r2SCAN+rVV10 gives monoclinic CdHCl$_3$ (P2$_1$/m, no. 11) a shear modulus of 9 GPa and a Young's modulus of 23 GPa.
r²SCAN gives tetragonal CaMg$_2$Pd$_3$ (P4/mmm, no. 123) a shear modulus of 20.6 GPa, a Young's modulus of 57.1 GPa, a negative ratio of transverse to axial strain of 0.39, a crystallographic density D$_x$ of 6.43 g/cc, a bulk modulus of elasticity of 83.6 GPa and an A$_U$ of 7.6.
r²SCAN gives orthorhombic Ti$_3$O$_3$N$_2$ (Cmc2$_1$, no. 36) a shear modulus of 89.4 GPa, a Young's modulus of 233 GPa, a negative ratio of transverse to axial strain of 0.30, a crystallographic density D$_x$ of 3.97 g/cc, a bulk modulus of elasticity of 197 GPa and an A$_U$ of 0.37.
r2SCAN+rVV10 gives antiperovskite Sr$_3$SnO (Pm$\bar{3}$m, no. 221) a shear modulus of 41.5 GPa, a Young's modulus of 97.9 GPa, a negative ratio of transverse to axial strain of 0.18, a crystallographic density D$_x$ of 4.91 g/cc, a bulk modulus of elasticity of 50.8 GPa and an A$_U$ of 0.01. When Sr3SnO (Pm-3m) is measured, the density is 4.78 g/cm³ (perovskite type).
r²SCAN predicts that cubic CaLaIr$_4$ (F$\bar{4}$3m, no. 216) has a shear modulus of 56.1 GPa, a Young's modulus of 153 GPa, a negative ratio of transverse to axial strain of 0.36, a crystallographic density D$_x$ of 14.2 g/cc, a bulk modulus of elasticity of 184 GPa and an A$_U$ of 0.17.
r²SCAN predicts that tetragonal Er$_2$Ni$_2$In (P4/mbm, no. 127) has a shear modulus of 41.9 GPa, a Young's modulus of 109 GPa, a negative ratio of transverse to axial strain of 0.31, a crystallographic density D$_x$ of 9.87 g/cc, a bulk modulus of elasticity of 93.5 GPa and an A$_U$ of 0.40.
r²SCAN gives orthorhombic CaZn (Cmcm, no. 63) a shear modulus of 15 GPa and a Young's modulus of 39 GPa.
r2SCAN+rVV10 gives orthorhombic Ta$_6$W$_5$Os (Immm, no. 71) a shear modulus of 109 GPa and a Young's modulus of 290 GPa.
r²SCAN gives tetragonal Na$_3$AuO$_2$ (P4$_2$/mnm, no. 136) a shear modulus of 17 GPa and a Young's modulus of 46 GPa.
r²SCAN predicts that orthorhombic Ta$_6$NbRu$_5$ (Immm, no. 71) has a shear modulus of 92.4 GPa, a Young's modulus of 248 GPa, a negative ratio of transverse to axial strain of 0.34, a crystallographic density D$_x$ of 14.6 g/cc, a bulk modulus of elasticity of 256 GPa and an A$_U$ of 0.19.
r2SCAN+rVV10 gives trigonal CaMg$_2$P$_2$ (P$\bar{3}$m1, no. 164) a shear modulus of 47 GPa and a Young's modulus of 112 GPa.
r2SCAN+rVV10 gives triclinic B$_{34}$O$_9$S$_{28}$ (P1, no. 1) a shear modulus of 33 GPa and a Young's modulus of 81 GPa.
r²SCAN gives tetragonal Pd$_5$Ag$_2$Bi (I4/mmm, no. 139) a shear modulus of 37.9 GPa, a Young's modulus of 104 GPa, a negative ratio of transverse to axial strain of 0.38, a crystallographic density D$_x$ of 12 g/cc, a bulk modulus of elasticity of 141 GPa and an A$_U$ of 0.91.
r²SCAN predicts that Y3Mg3IrCuAu (P-6) has a shear modulus of 24.3 GPa, a Young's modulus of 65.8 GPa, a negative ratio of transverse to axial strain of 0.35, a crystallographic density D$_x$ of 6.80 g/cc, a bulk modulus of elasticity of 74.7 GPa and an A$_U$ of 0.62.
r2SCAN+U gives ZnCr2SnO6 (R3) a shear modulus of 96.1 GPa, a Young's modulus of 250 GPa, a negative ratio of transverse to axial strain of 0.30, a crystallographic density D$_x$ of 6.08 g/cc, a bulk modulus of elasticity of 204 GPa and an A$_U$ of 0.06.
r²SCAN gives hexagonal Mg$_2$In (P$\bar{6}$2m, no. 189) a shear modulus of 10.6 GPa, a Young's modulus of 29.5 GPa, a negative ratio of transverse to axial strain of 0.39, a crystallographic density D$_x$ of 4.00 g/cc, a bulk modulus of elasticity of 45.6 GPa and an A$_U$ of 0.23.
r²SCAN gives KBa7Ni8O24 (P-6m2) a shear modulus of 30 GPa and a Young's modulus of 80 GPa.
r2SCAN+rVV10 gives monoclinic C$_{12}$H$_{19}$NO$_4$ (P2$_1$, no. 4) a shear modulus of 6.6 GPa, a Young's modulus of 17.4 GPa, a negative ratio of transverse to axial strain of 0.33, a crystallographic density D$_x$ of 1.36 g/cc, a bulk modulus of elasticity of 16.3 GPa and an A$_U$ of 1.8.
r²SCAN predicts that Sr3Zn4Al2 (C2/m) has a shear modulus of 21.1 GPa, a Young's modulus of 53.5 GPa, a negative ratio of transverse to axial strain of 0.27, a crystallographic density D$_x$ of 4.27 g/cc, a bulk modulus of elasticity of 37.7 GPa and an A$_U$ of 0.75.
r²SCAN predicts that Ir2Al9 (P21/c) has a shear modulus of 81.4 GPa, a Young's modulus of 200 GPa, a negative ratio of transverse to axial strain of 0.23, a crystallographic density D$_x$ of 5.87 g/cc, a bulk modulus of elasticity of 122 GPa and an A$_U$ of 0.20.
r²SCAN predicts that La5Ru (C2/m) has a shear modulus of 14.5 GPa, a Young's modulus of 36.3 GPa, a negative ratio of transverse to axial strain of 0.25, a crystallographic density D$_x$ of 6.64 g/cc, a bulk modulus of elasticity of 22.3 GPa and an A$_U$ of 2.0.
r2SCAN+U+rVV10 predicts that monoclinic CrI$_3$ (C2/m, no. 12) has a shear modulus of 11.1 GPa, a Young's modulus of 27.4 GPa, a negative ratio of transverse to axial strain of 0.24, a crystallographic density D$_x$ of 5.20 g/cc, a bulk modulus of elasticity of 16.4 GPa and an A$_U$ of 1.8. In experiments on CrI3 (hexagonal), the density is 5.32 g/cm³.
r²SCAN gives KIrF6 (R-3) a shear modulus of 10.0 GPa, a Young's modulus of 25.8 GPa, a negative ratio of transverse to axial strain of 0.29, a crystallographic density D$_x$ of 4.91 g/cc, a bulk modulus of elasticity of 20.1 GPa and an A$_U$ of 0.48.
r²SCAN predicts that SrZnGe (P63/mmc) has a shear modulus of 38.7 GPa, a Young's modulus of 92.8 GPa, a negative ratio of transverse to axial strain of 0.20, a crystallographic density D$_x$ of 5.08 g/cc, a bulk modulus of elasticity of 50.1 GPa and an A$_U$ of 0.39.